With r2SCAN, we obtain for Hf5Co2Bi2 in Cmce, orthorhombic an E_hull of 50 meV atom⁻¹, a cohesive energy of the solid of 5.39 eV/atom, an electronic density of states at the Fermi level N(E_F) of 0.65 per eV per atom, a band value of the electronic specific heat coefficient of 13.86 mJ/(mol K²), a mass per unit volume of 12.44 g/cm³ and a ΔE_f with SOC of -0.287 eV/atom. With r2SCAN, we obtain for Hf3GeP2 in Immm, orthorhombic an E_hull of 44 meV atom⁻¹, a cohesive energy of the solid of 6.10 eV/atom, an electronic density of states at the Fermi level N(E_F) of 0.34 per eV per atom, a band value of the electronic specific heat coefficient of 4.86 mJ/(mol K²), a mass per unit volume of 10.04 g/cm³ and a ΔE_f with SOC of -1.141 eV/atom. Calculations on Sc2PtAu6 in C2/m with r2SCAN yield an E_hull of 76 meV atom⁻¹, a cohesive energy of the solid of 4.43 eV/atom, an electronic density of states at the Fermi level N(E_F) of 0.36 per eV per atom, a band value of the electronic specific heat coefficient of 7.65 mJ/(mol K²), a mass per unit volume of 15.33 g/cm³ and a ΔE_f with SOC of -0.627 eV/atom. With r2SCAN, we obtain for bulk NiAl3 an excess volume relative to the pure elements of -1.68 %, a formation enthalpy of -159.6 kJ/mol, a formation energy relative to competing phases of -4.8 kJ/mol, an E of 187 GPa, a bulk modulus of elasticity of 125 GPa and a shear modulus (μ) of 75 GPa.